First-principles data

Q: What does r2SCAN meta-GGA give for Rb2Li2SiO4 [C2/m, #12]?
A: The ⟨d⟩ from the Si site to its 6 NNs is 1.910 Å.